Simulation summary

When K on Ba's site in Ba3Sn2O7 (I4/mmm) (site 4e at 0 0 0.19) is calculated with DD-RSH-CAM (remark: further charges may be stable), the transition level above valence band (0/-1) is 1.72 eV and the transition level below conduction band (0/-1) is 3.11 eV.
When niobium substituting for titanium (Nb_Ti) in geikielite (magnesium titanate) (R-3, No. 148) is calculated with r²SCAN with HSE06 band edges, the unpaired electrons (charge +1) is 0.00 and the unpaired electrons (charge 0) is 1.